DFT results

Crystal	Symmetry	System	Theory	Calculated Eg [eV]	experiment
NiGe	C2/m	+1.5% biaxial strain in the (001) plane	HSE06	0.00	-
PtTa2S2Se4	P3m1	with the lattice vectors of HfTa2S2Se4	rev-vdW-DF2	0.00	-
Cs2Pb(NO3)2Cl2	I4_1/amd	-	r²SCAN	3.12	-
AuCuZnAl	P4mm	-	HISS+SOC	0.00	-
Sr2NiAs2	C2/m	-	HSE06	0.00	-
MgCd2HgS4	I-42m	uniaxial strain ε = +1.6% along [100]	PBE0-1/3	3.36	-
TlAg2GaS4	I-4	-	HSE06	1.17	-
cubic Tl2O3	-	-	BLYP	0.00	band gap = 1.4 eV (degenerate n-type)
BaPb2(CO3)2F2	R-3m	-	HSE06	5.43	-
Sr2GaSbP	P21/m	-	HSE06	0.00	-
Ni5RhGa2	Pbam	-	r²SCAN	0.00	-
MgV2Se4	C2/c	-	HSE06+D3	0.87	-
TaRhCo	P6_3/mmc	-	r²SCAN	0.00	-
Cs2PbMnBr6	P-3m1	-	r2SCANh	4.38	-
MgZn2-type HfAl2	-	-	r2SCAN+rVV10	0.00	-
Ga3AlP3Sb	R3m	-	HISS+SOC	0.79	-